{"compound": "K3InCl4", "space_group": "Cmmm, no. 65", "method": "r2SCAN+rVV10", "centre of gravity of the occupied Cl 3p states with respect to the top of the valence band [eV]": -2.27}
{"compound": "GdTeI", "space_group": "Pmmn", "method": "r2SCAN+rVV10", "centre of gravity of the occupied Te 5p states with respect to the top of the valence band [eV]": -1.56, "5p orbital population per I atom (occupied states)": 5.3, "centre of gravity of the occupied I 5p states with respect to the top of the valence band [eV]": -2.04}
{"compound": "RbZnScCl6", "space_group": "P-31c, no. 163", "method": "r2SCAN+rVV10", "centre of gravity of the occupied Cl 3p states with respect to the top of the valence band [eV]": -1.30}
{"compound": "CsNaIn2I4", "space_group": "P2/m, no. 10", "method": "r2SCAN+rVV10", "centre of gravity of the occupied I 5p states with respect to the top of the valence band [eV]": -2.18}
{"compound": "Cs2PaCl6 (cesium hexachloroprotactinate(IV))", "space_group": "Fm-3m, no. 225", "method": "r2SCAN+rVV10", "centre of gravity of the occupied Cl 3p states with respect to the top of the valence band [eV]": -4.15}